With r²SCAN, we obtain for Li3NbS4 (space group P-43m) a mean atomic volume of 28 Å³ per atom.
Calculations on AlAu4Mg (space group C2/m) with r²SCAN yield an ε″ (interband, 3 eV) of 10 and an ε″ (interband, 5 eV) of 4.1.